MgLuYAl [F-43m] was studied in DFT (PBEsol), where its cell volume (Z = 4) equals 373.5 Å³ and its volume per atom equals 23.34 Å³.